1. Ti12CuSn3 in Pmmm: DFT (r2SCAN) E_above_hull 35 meV/atom, atomisation energy per atom 4.61 eV/atom, electronic DOS g(E_F) 0.98 per eV per atom, bare electronic specific heat coefficient γ 37.0 mJ/(mol K²), D_calc 5.93 g/cc, DFT+SOC formation energy -0.245 eV/atom
2. Y2AuS in Cmcm: DFT (r2SCAN) E_above_hull 5 meV/atom, atomisation energy per atom 5.26 eV/atom, electronic DOS g(E_F) 0.47 per eV per atom, bare electronic specific heat coefficient γ 4.44 mJ/(mol K²), D_calc 7.41 g/cc, DFT+SOC formation energy -1.628 eV/atom
3. yttrium platinum phosphide (YPt8P2) in C2/m: DFT (r2SCAN) E_above_hull 0.0 meV/atom, atomisation energy per atom 5.83 eV/atom, electronic DOS g(E_F) 0.40 per eV per atom, bare electronic specific heat coefficient γ 10.4 mJ/(mol K²), D_calc 15.94 g/cc, DFT+SOC formation energy -0.673 eV/atom
4. W2C in P-31m: DFT (r2SCAN) E_above_hull 127 meV/atom, atomisation energy per atom 7.84 eV/atom, electronic DOS g(E_F) 0.54 per eV per atom, bare electronic specific heat coefficient γ 3.84 mJ/(mol K²), D_calc 16.85 g/cc, DFT+SOC formation energy 0.030 eV/atom [expt.: W2C (hexagonal): cohesive energy 8.44 eV per atom (atomization energy from thermochemical data at 298 K), density 17.3 g/cm³ (theoretical density, approximate); W2C (phase not stated): formation enthalpy -6.3 kcal/mol (298 K, combustion calorimetry)]